First-principles data

- ilmenite-type calcium stannate, conduction-band electrons: PBEsol on HSE06 bands a-axis drift mobility (300 K) 160 cm2/V·s, 300 K charge-carrier drift mobility parallel to the c-axis 120 cm2/V·s